According to PBEsol, Cs3KAg2Bi2 in Pm has a volume of the unit cell (8 atoms) of 320.0 Å³ and a volume per atom of 40.00 Å³.
At the PBEsol level, Sc2In4O9 in Cm shows a volume of the unit cell of 354.6 Å³, a number of atoms in the cell of 30 and a volume per atom of 11.82 Å³.
At the HSE06+D3(BJ) level, Au2Br3Cl in Pm shows a volume of the unit cell of 162.4 Å³ and a number of atoms in the cell of 6.
At the HSE06 level, HfAs2O7 in P21/c shows a volume of the unit cell of 655.6 Å³ and a number of atoms in the cell of 40.